Within r2SCAN, Li3LuBi2 (space group P-3m1) is found to have a volume of 22.0 Å³ per atom.

AgGaP2S6 (space group C2) was studied in LDA, where its volume equals 19.3 Å³ per atom.

AuCaSi (space group Imm2) was studied in r2SCAN, where its formation energy equals -0.74 eV per atom.

Ba3O6PtZn (space group R-3c) was studied in r2SCAN, where its highest phonon frequency equals 609 cm-1, its highest longitudinal phonon frequency at gamma equals 609 cm-1, its mean phonon frequency equals 264 cm-1, its Debye temperature of the mean phonon frequency equals 506 K, its widest phonon gap equals 44 cm-1 and its zero point energy equals 49.1 meV/atom.

Within HSE06, C5H7Cl3O (space group P21/c) is found to have a calculated least direct gap of 5.27 eV and a calculated band gap with spin-orbit coupling of 5.27 eV.

Within optB88-vdW, Hf4NbMoC4N2 (space group C2) (remark: doubtful: it includes the strain energy of another functional's geometry) is found to have an energy of mixing from Hf4NbMoN6 and Hf4NbMoC6 in the Amm2 structure of -2.089 meV/atom.

The hydrogen interstitial in CaF5In (space group C2/c) was studied in r2SCAN with HSE06 band edges, where its zero phonon line (hole capture at charge 0) equals 5.08 eV, its relaxation energy (hole capture at charge 0) equals 2.39 eV, its mean phonon energy (hole capture at charge 0) equals 52 meV, its lower bound on the Huang Rhys factor (hole capture at charge 0) equals 45.5, its classical barrier to nonradiative capture (hole capture at charge 0) equals 0.76 eV and its emission peak if radiative (hole capture at charge 0) equals 2.69 eV.

Ba2BiO6Pd (space group C2/m) was studied in r2SCAN, where its elastic constant (C44) equals 59.0 GPa, its elastic constant (C55) equals 12.9 GPa, its elastic constant (C66) equals 19.7 GPa, its elastic constant (C15) equals -1.3 GPa, its elastic constant (C25) equals 4.7 GPa and its elastic constant (C35) equals 26.2 GPa.

Within r2SCAN, BaRh3Zn2 (space group P6/mmm) is found to have a field gradient Vzz (Zn) of -7.89 ×10²¹ V/m², a field gradient's asymmetry (Zn) of 0.00, a quadrupole coupling size (Zn) of 23.3 MHz and a highest NQR line (Zn) of 6.98 MHz.

Within PBEsol, Hg2PbS3 (space group Cc) is found to have a mean electronic relative permittivity of 9.409 and a long-wavelength refractive index (mean over directions) of 3.067.

LiSrNiF6 (space group P-31c) was studied in r2SCAN+U and PBEsol+U, where its strongest infrared line equals 388 cm-1, its strongest infrared line's intensity equals 646 km/mol, its total infrared intensity equals 2435 km/mol and its highest polar longitudinal frequency equals 576 cm-1.

Within PET-OMat-S (machine-learned potential), Ta2VC (space group P63/mmc) is found to have a lowest optical phonon at the zone centre (negative if imaginary) of 23.40 cm⁻¹.

Within r2SCAN+rVV10, Pnma LaYO3(001) on P42/nmc HfO2(100) is found to have a work of separation of 2.59 J/m², a shortest distance across of 2.02 Å and an interface dipole of -1.57 eV.

Within MS-B86bl, Ag4Cd6Sr (space group P-6m2) is found to have a volume of 22.5 Å³ per atom.

Within r2SCAN, AlN3Zr4 (space group P63/mmc) is found to have an interband ε2 (0.5 eV) of 47, an interband ε2 (0.75 eV) of 48, an interband ε2 (1 eV) of 62, an interband ε2 (1.25 eV) of 36, an interband ε2 (1.5 eV) of 32 and an interband ε2 (2 eV) of 28.

Holes in the valence band of Al2Cu2STe3 (space group C2) was studied in HSE06 + SOC, where its highest power factor over relaxation time (300 K) equals 9.0 ×10¹⁰ W/(m K² s), its highest power factor over relaxation time (600 K) equals 30 ×10¹⁰ W/(m K² s) and its highest power factor over relaxation time (900 K) equals 50 ×10¹⁰ W/(m K² s).

Within r2SCAN+rVV10, Ni2ScTe3 (space group P21/m) is found to have a states at Fermi level with spin-orbit coupling of 0.69 per eV per atom.

C6H6IAs (space group P21/m) was studied in PET-MAD-S 1.6+D3(BJ) (machine-learned potential), where its volume equals 14.0 Å³ per atom.

NiH6C4O6 (space group P21/c) was studied in r2SCAN+rVV10, where its net magnetic moment equals 0.00 μB per atom.

Ba2Ca6Sr (space group C2/m) was studied in r2SCAN, where its plasma frequency equals 1.69 eV, its rms Fermi velocity equals 2.66 ×10⁵ m/s, its resistivity times mean free path equals 50.2 ×10⁻¹⁶ Ω m², its lowest plasma frequency equals 1.49 eV, its highest plasma frequency equals 1.84 eV and its resistivity times mean free path along best axis equals 37.9 ×10⁻¹⁶ Ω m².

Ag2Hg7P8I6 (space group C2/m) was studied in r2SCAN+rVV10, where its band centre from the valence band top (filled shells, I 5p) equals -2.16 eV.

Within optB86b-vdW, barium bismuthate (BaBiO3) (space group P-1) is found to have a density of states within about 0.4 eV of the Fermi level of 0.065 states/eV per atom.

Ga3NiSc3Si2 (space group P-62m) was studied in r2SCAN, where its calculated band gap equals 0.00 eV.

K7CaY2B15O30 (space group R32) was studied in r2SCAN shifted to the HSE06 gap, where its onset of direct absorption at 1 per μm equals 6.88 eV, its calculated onset above band gap equals 0.73 eV, its onset of direct absorption at 10 per μm equals 8.00 eV, its direct absorption at 589 nm equals 0.00 per μm and its efficiency of an ideal solar cell 0.5 μm thick by direct absorption equals 0.0 %.

Within the study of adsorption in HSE06+D4 (starting from r2SCAN's structures), the (101) facet of AsBi2Cu (space group P4/mmm) (remark: on one of two sides that nearly tie) is found to have an adsorption energy of H by HSE06+D4 of 0.29 eV.

Within HSE06 + SOC, tellurobismuthite (bismuth telluride) is found to have a undoped conductivity over relaxation time (300 K) of 0.43 ×10¹⁸ per Ω m s, a undoped conductivity over relaxation time (600 K) of 2.8 ×10¹⁸ per Ω m s and a undoped conductivity over relaxation time (900 K) of 6.4 ×10¹⁸ per Ω m s.

InNaP2S6 (space group R3) was studied in r2SCAN+rVV10, where its net magnetic moment equals 0.00 μB per atom.

Within r2SCAN, C7HfTa13 (space group P3) is found to have a net magnetic moment of 0.00 μB per atom.

Within r2SCAN, hexagonal Laves phase Cr2Nb is found to have a net magnetic moment of 0.00 μB per atom.

Al2Ga5InP8 (space group R3m) was studied in PET-OMAD-S (machine-learned potential), where its formation energy equals -0.40 eV per atom.

The (110) facet of Al2B2Co3 (space group Cmmm) (Al termination above B) was studied in r2SCAN, where its outer atoms move out from slab middle (Al) equals -0.08 Å.

Within r2SCAN+rVV10, Ca2Cl9MgRb3 (space group P-3m1) is found to have an electrons per atom (filled shells, Rb 4p) of 6.0, a band centre from the valence band top (filled shells, Rb 4p) of -8.71 eV, an electrons per atom (filled shells, Cl 3p) of 5.8 and a band centre from the valence band top (filled shells, Cl 3p) of -1.17 eV.